silver copper indium sulfide (AgCuIn2S4) (I-42m) was studied in r²SCAN, where its electron density of states mass equals 0.094 m_e, its effective density of conduction states at 300 K equals 7.3e+17 per cm³, its distance to the next conduction band equals 2.05 eV, its hole mass equals 0.89 m_e, its hole density of states mass equals 1.7 m_e and its effective density of valence states at 300 K equals 5.7e+19 per cm³.

Within r²SCAN, TlLa2ScO6 (P21/c) is found to have an electron density of states mass of 1.0 m_e, an effective density of conduction states at 300 K of 2.7e+19 per cm³, a distance to the next conduction band of 0.06 eV, a hole mass of 1.3 m_e, a hole density of states mass of 1.3 m_e and an effective density of valence states at 300 K of 3.6e+19 per cm³.

Li8N2Te (I4_1md) was studied in r²SCAN, where its electron density of states mass equals 2.4 m_e, its effective density of conduction states at 300 K equals 9.6e+19 per cm³, its distance to the next conduction band equals 0.46 eV, its hole mass equals 3.0 m_e, its hole density of states mass equals 3.9 m_e and its effective density of valence states at 300 K equals 1.9e+20 per cm³.

Within r²SCAN, lithium lanthanum neptunium oxide (LiLaNpO5) (C2/c) is found to have an electron density of states mass of 13 m_e, an effective density of conduction states at 300 K of 1.2e+21 per cm³, a distance to the next conduction band of its spin of 0.04 eV, a hole density of states mass of 37 m_e, an effective density of valence states at 300 K of 5.7e+21 per cm³ and a distance to the next valence band of its spin of 0.45 eV.